| formula | space group | system | functional | maximum PF/τ at 300 K [×10¹⁰ W/(m K² s)] | maximum PF/τ at 600 K [×10¹⁰ W/(m K² s)] | maximum PF/τ at 900 K [×10¹⁰ W/(m K² s)] |
|---|---|---|---|---|---|---|
| Mg$_3$Sn$_2$O$_7$ | Cmc2$_1$ | electron carriers | r²SCAN + SOC | 2.3 | 6.5 | 12 |